| Crystal | Symmetry | Functional | Magnetic moment per formula unit [μB] |
|---|---|---|---|
| Mg2Zn intermetallic | I4/mcm | DFT (r2SCAN) | 0.00 |